r²SCAN predicts that ZrCrP (I4/mmm) has an average QTAIM atomic volume of Zr of 14.6 Å^3, an average QTAIM atomic volume of Cr of 11.6 Å^3 and an average QTAIM atomic volume of P of 20.1 Å^3.

r²SCAN predicts that AgNi2SbTe2 (P63/mmc) has a ρ_calc of 8.21 g/cm3, a cohesive energy per atom of 3.36 eV/atom and a DOS at the Fermi level of 0.458 per eV per atom.

r²SCAN + spin-orbit coupling predicts that p-type transport in Ag2HgGeTe4 (I-4) (remark: The undoped crystal's own electrons and holes change the coefficient by 10 μV/K or more up to 10¹⁹ per cm³ at 300 K, up to 10¹⁹ at 600 K and up to 10²⁰ at 900 K, and the second set's often at heavier doping and lower temperature too. Those values, of which some even have their sign reversed, hang on the gap, and on giving electrons and holes the same relaxation time. r2SCAN usually makes a gap too narrow. HSE06 gives these bands a gap of 0.33 eV) has a maximum S²σ/τ at 600 K for abs(S) ≥ 100 μV/K of 16 ×10¹⁰ W/(m K² s).

r²SCAN+rVV10 predicts that C11H16O6 (P21) has a per-atom electron population of the occupied C(2p) states of 2.7, a band center ε_2p − E_VBM of occupied C states of -4.78 eV, a per-atom electron population of the occupied H(1s) states of 0.6, a band center ε_1s − E_VBM of occupied H states of -5.03 eV, a per-atom electron population of the occupied O(2p) states of 4.6 and a band center ε_2p − E_VBM of occupied O states of -3.72 eV.

r²SCAN gives La2TaIr3 (R-3m) an interband part of Im ε(ω) at a photon energy of 3 eV of 16 and an interband part of Im ε(ω) at a photon energy of 5 eV of 12.

HSE06 predicts that GdV2O4 (C2) has a computed minimum direct band gap of 1.49 eV.

r²SCAN predicts that PdB2O4 (I-42d) has a formation enthalpy of -2.0 eV/atom.

r²SCAN+rVV10 predicts that ZnInAlSe4 (I-4) (remark: without LO-TO splitting) has a highest phonon wavenumber at q = 0 (without LO–TO splitting) of 367 cm⁻¹.

r²SCAN+rVV10 gives MgCdSe2 (R3m) a centroid of the Mg-projected phonon DOS of 246 cm⁻¹, a centroid of the Cd-projected phonon DOS of 101 cm⁻¹ and a centroid of the Se-projected phonon DOS of 142 cm⁻¹.

r²SCAN with HSE06 band edges predicts that the H interstitial in Zn8TeSe7 (F-43m) has a (+/−) CTL above the VBM of 1.34 eV and a (+/−) CTL below the CBM of 0.78 eV.

PBE0 predicts that CuFeSe2 (P-42m) has a m_spin(Fe) of 3.65 Bohr magnetons.

DD-RSH-CAM predicts that Zr at the Y position in YAg2GaS4 (P1) (position 1a, x/a = 0.38, y/b = 0.59, z/c = 0.97) has a (+/−) CTL above the VBM of 1.67 eV and a (+/−) CTL below the CBM of 0.53 eV.

HSE06 gives RbCsPdC2 (P3m1) an average volume per atom of 28 Å^3/atom.

r²SCAN predicts that the F interstitial neighboring Al at the Si position in 4H-SiC (P63mc) has a (0/2−) CTL above the VBM of 1.19 eV.

r²SCAN gives Fe2Pd3Au (P4/mmm) a nearest-neighbour bond length d(Fe–Pd) of 2.63 Å and a shortest Au–Au distance of 2.76 Å.

r²SCAN+rVV10 predicts that SiSe2 (P21/c) has an energy per unit area required to peel a layer from the bulk of 15.9 meV/Å².